Computed values

With HSE06 hybrid DFT, we obtain for the (10-11) facet of rhombohedral Tl2Pb(SeO4)2 in R-3m (a half layer of Pb termination above Tl, from the bulk band edges) a surface ionization energy of 6.75 eV.